Simulation summary

Task: estimate the r2SCAN result for intermetallic Hf₅CoZn₄ [P4/mmm].
Answer: cell volume 173.2 Å³ and number of atoms in the cell 10

Task: estimate the r2SCAN result for TmAcWO6 [P312].
Answer: cell volume 136.8 Å³ and number of atoms in the cell 9

Task: estimate the PBEsol result for the nickel indium antimonide Ni₂In₂Sb [P3̄m1].
Answer: volume of the conventional unit cell 88.81 Å³ and number of formula units Z 1

Q: What does r2SCAN give for the magnesium gold antimonide MgAuSb [F4̄3m]?
A: The unit cell volume is 272.0 Å³ and the number of atoms in the cell is 12.

Task: estimate the PBE result for intermetallic VCo₂Pb [Fm3̄m].
Answer: unit cell volume (16 atoms) 229.7 Å³

Task: estimate the MACE-MPA-0 (machine-learned potential) result for Cs2RbF3 [I4/mmm].
Answer: conventional cell volume 320.5 Å³ and number of formula units Z 2

Task: estimate the r2SCAN+rVV10 result for the lithium magnesium indium phosphide Li₂Mg₂In₃P₅ [I4̄m2].
Answer: unit-cell volume 520.3 Å³ and number of formula units Z 2

Task: estimate the r2SCAN result for Hg3Mg3SSe5 [P3m1].
Answer: volume of the unit cell (Z = 1) 328.2 Å³

Q: What does r2SCAN give for AlPO₄ [C2]?
A: The unit-cell volume (72 atoms) is 1163 Å³.

Task: estimate the PBE result for rock-salt LaSb [Fm3̄m].
Answer: unit cell volume (8 atoms) 281.0 Å³

Task: estimate the rev-vdW-DF2 result for intermetallic BaMg₂AuZn [I4mm].
Answer: conventional cell volume (10 atoms) 252.7 Å³

Task: estimate the mBEEF result for the strontium indium tin hydride SrInSnH [P3m1].
Answer: volume of the unit cell (Z = 1) 100.7 Å³ and volume per atom 25.16 Å³

Task: estimate the PBE+D3 result for zinc-blende BP.
Answer: unit cell volume 94.58 Å³ and number of atoms in the cell 8

Task: estimate the r2SCAN result for ZrHg2GeTe [P4/nmm].
Answer: unit-cell volume (10 atoms) 248.5 Å³

Q: What does optPBE-vdW give for Zn5SeTe4 [I-4]?
A: The conventional cell volume (20 atoms) is 572.9 Å³ and the volume per atom is 28.65 Å³.

Q: What does MACE-MPA-0 (machine-learned potential) give for the hafnium vanadium niobium nitride Hf₂VNbN₄ [P3m1]?
A: The conventional cell volume (Z = 1) is 86.05 Å³ and the volume per atom is 10.76 Å³.